Computed values

Mg₂SnZn₂O₅ in R3m, No. 160
functional: r²SCAN
formation energy per atom: -1.9 eV/atom

Ba2RuZnN in P4/mmm
functional: r2SCAN+rVV10
formation energy per atom: -0.3 eV/atom

PtB (platinum monoboride) in I4/mmm, No. 139
functional: r²SCAN
formation energy per atom: -0.2 eV/atom

TlPbI3 in Pnma
functional: SCAN+rVV10
remark: doubtful: it includes the strain energy of another functional's geometry
formation energy per atom: -0.9 eV/atom

Y₂Ni₂Pt₅Al in P4/mbm, No. 127
functional: r²SCAN
formation energy per atom: -0.9 eV/atom

Li₂TlCoO₄ in I-42m, No. 121
functional: r2SCAN+U
formation energy per atom: -1.4 eV/atom

2H-NbSe2 in P63/mmc
functional: optB86b-vdW
formation energy per atom: -0.9 eV/atom

Y₂Co₂RhPb in C2/m, No. 12
functional: PET-OMat-S (machine-learned potential)
formation energy per atom: -0.2 eV/atom

Nb₂CS₂ in Cmmm, No. 65
functional: r²SCAN
formation energy per atom: -0.7 eV/atom

hcp vanadium
functional: r²SCAN
formation energy per atom: 0.3 eV/atom

Sr₄CoRe₂O₁₂ in R-3m, No. 166
functional: r2SCAN+U
formation energy per atom: -2.6 eV/atom

ZrSi₂N₄ in R3m, No. 160
functional: r²SCAN
formation energy per atom: -1.0 eV/atom